First-principles data

With r²SCAN, we obtain for NdPtSi [I41md] a resistivity times mean free path along worst axis of 20.3 ×10⁻¹⁶ Ω m².

With r²SCAN, we obtain for Ta2NiB2 [P4/mbm] a resistivity times mean free path along worst axis of 15.7 ×10⁻¹⁶ Ω m².

Calculations on ScCr2Pd9 [P4/mmm] with r²SCAN yield a resistivity times mean free path along worst axis of 19.3 ×10⁻¹⁶ Ω m².

With r²SCAN, we obtain for K2CaRhO4 [P2/m] a resistivity times mean free path along worst axis of 175 ×10⁻¹⁶ Ω m² and a spin polarisation of current of -100 %.

Calculations on Sc4SnSe3 [I4/mmm] with r²SCAN yield a resistivity times mean free path along worst axis of 17.6 ×10⁻¹⁶ Ω m².

With r²SCAN, we obtain for SrHgAl [Imm2] a resistivity times mean free path along worst axis of 28.6 ×10⁻¹⁶ Ω m².

Calculations on La2Mg4RhCu [Amm2] with r²SCAN yield a resistivity times mean free path along worst axis of 41.3 ×10⁻¹⁶ Ω m².

Calculations on AgZn2Al6 [C2/c] with r²SCAN yield a resistivity times mean free path along worst axis of 12.0 ×10⁻¹⁶ Ω m².

Calculations on Ti2FeAl3 [P63/mmc] with r²SCAN yield a resistivity times mean free path along worst axis of 34.7 ×10⁻¹⁶ Ω m².

With r²SCAN, we obtain for MnCu6Au2 [C2/m] a resistivity times mean free path along worst axis of 13.6 ×10⁻¹⁶ Ω m².

With r2SCAN+U, we obtain for YbCrF5 [C2/c] a resistivity times mean free path along worst axis of 454 ×10⁻¹⁶ Ω m².

With r²SCAN, we obtain for HfNb2Pd [P4mm] a resistivity times mean free path along worst axis of 15.7 ×10⁻¹⁶ Ω m².